Calculated properties

When orthorhombic ZnCdSSe in Pmc21, No. 26 is calculated with MS0, the unit cell volume is 193.1 Å³ and the number of atoms in the cell is 8.
We ran r²SCAN+rVV10 on cubic CuBe2 in Fd-3m, No. 227 and found that its unit cell volume is 210.7 Å³ and its number of formula units Z is 8.
We ran r2SCAN meta-GGA on inverse trirutile Mn2TeO6 in P42/mnm, No. 136 and found that its unit cell volume is 194.8 Å³, its number of formula units Z is 2 and its volume per atom is 10.82 Å³.
We ran r2SCAN meta-GGA on trigonal LiFe2Pd3Al6 in P-3m1, No. 164 and found that its unit cell volume is 161.9 Å³, its number of atoms in the cell is 12 and its volume per atom is 13.49 Å³.
When Fe2Rh5Si in Pbam is calculated with MACE-MPA-0 (machine-learned potential), the unit cell volume (16 atoms) is 217.9 Å³ and the volume per atom is 13.62 Å³.
When La6NbNi in P63/mmc is calculated with r2SCAN meta-GGA, the unit cell volume (Z = 2) is 488.5 Å³.
When monoclinic Ba3MoO6 in P21/c, No. 14 is calculated with r2SCAN meta-GGA, the unit cell volume is 337.8 Å³ and the number of atoms in the cell is 20.
We ran MACE-MPA-0 (machine-learned potential) on ScIn2Al3N6 in P3m1 and found that its unit cell volume is 155.6 Å³ and its number of formula units Z is 1.
When hexagonal MoTiN2 in P-6m2, No. 187 is calculated with r2SCAN meta-GGA, the unit cell volume is 38.83 Å³ and the number of formula units Z is 1.
We ran r2SCAN meta-GGA on LaGa2Sb in P4/mmm and found that its unit cell volume (4 atoms) is 96.83 Å³.
We ran DFT (PBEsol) on MgMnTi4O8 in F-43m and found that its unit cell volume is 601.8 Å³ and its number of atoms in the cell is 56.
We ran DFT-LDA on CdMg4S2Se3 in R3m and found that its unit cell volume (hexagonal axes) is 731.4 Å³, its number of formula units Z is 3 and its volume per atom is 24.38 Å³.